Simulation summary

Zn2Mo in No. 63 by DFT (r2SCAN) -> unit cell volume 174.5 Å³, number of formula units Z 4
Zintl phase sodium thallide by optB86b-vdW -> unit-cell volume 428.3 Å³, number of atoms in the cell 16
WC-type zirconium monotelluride by DFT (r2SCAN) -> conventional cell volume 48.52 Å³, number of atoms in the cell 2
KAs4O6Cl in No. 191 by r2SCAN+rVV10 -> cell volume V 207.6 Å³, number of atoms in the cell 12
cubic titanium trialuminide by PET-OMAD-S (machine-learned potential) -> volume of the unit cell 61.58 Å³, number of atoms in the cell 4
KLaTi2O6 in Pmm2 by DFT (LDA) -> volume of the unit cell (10 atoms) 114.9 Å³, volume per atom 11.49 Å³
AlTlO2 in No. 155 by r2SCAN+rVV10 -> cell volume V (hexagonal axes, 24 atoms) 350.9 Å³, volume per atom 14.62 Å³
CuIn4AlTe8 in P-42m by DFT (r2SCAN) -> conventional cell volume 481.9 Å³, number of atoms in the cell 14
RhCuAl3 in I4mm by BEEF-vdW -> conventional cell volume 142.0 Å³, number of formula units Z 2
TiMgHo2O6 in No. 14 by DFT (r2SCAN) -> unit cell volume (Z = 2) 222.6 Å³
LiNaKPS4 in No. 82 by DFT (r2SCAN) -> conventional cell volume 366.4 Å³, number of atoms in the cell 16
Mg2NiCo2O5 in P-1 by r2SCAN+U -> unit cell volume 188.8 Å³, number of formula units Z 2
InPd5Lu4 in No. 123 by r2SCAN+SOC -> cell volume 194.4 Å³, number of formula units Z 1, volume per atom 19.44 Å³
SrAl2Si2O8 in P-3 by MS0 -> unit-cell volume (13 atoms) 179.1 Å³
In2GaSb3 in C222 by DFT-PBE -> cell volume V (Z = 4) 822.5 Å³, volume per atom 34.27 Å³
Cu2LiF6 in No. 136 by DFT (r2SCAN) -> unit cell volume (Z = 2) 189.5 Å³